Computed values

compound & space group & theory & remark & result \\
\hline
IKO3 & I23, no. 197 & r²SCAN & - & net magnetic moment 0.00 μB/formula unit \\
Sc3Cu4Ge4 & Immm & r²SCAN & - & magnetic moment 0.00 μB/formula unit \\
Li2VHO2 & P-3m1 & r²SCAN & - & net magnetic moment 0.00 μB per formula unit \\
Cr2MnMoO8 & Cm, no. 8 & HSE & another spin order may be lower & magnetic moment per formula unit 9.0 μB \\
NaH2S(SeH) & Pmc21 & rev-vdW-DF2 & - & total spin moment per formula unit 0.00 μB \\
Nd2NiO4 & Fmmm & HSE & - & net moment 0.00 μB per formula unit \\
K2S3Sn & Cmc21, no. 36 & r2SCAN+rVV10 & - & net magnetic moment 0.00 μB/formula unit \\
CoCu8 & I4/mmm, no. 139 & r2SCAN+rVV10 & other calculations of this phase find no net moment & net magnetic moment per formula unit 1.78 μB \\